1. Li₂Y₂US₆ (No. 12): HSE06 theoretical E_gap 2.7 eV